First-principles data

FeIn2MnO6 (space group Pc, no. 7) | HSE06 hybrid DFT | theoretical bandgap 2.05 eV
BaCrO8P2 (space group P-3, no. 147) | r2SCAN+U | formation energy relative to the convex hull 16 meV atom⁻¹ | crystal density 4.09 g cm⁻³
Pt7Ti (space group I4/mmm, no. 139), +1% (001) biaxial strain | PET-OMat-S (machine-learned potential) | V/N 15.6 A^3/atom
ZrO2 (zirconia) (space group P4_2/nmc, no. 137), O vacancy | r2SCAN with HSE06 band edges (remark: further charges may be stable) | ZPL energy for hole capture by the 0 charge state 4.43 eV | mean phonon energy ħω for hole capture at q = 0 50 meV | free-to-bound emission peak (radiative hole capture, initial q = 0) 3.43 eV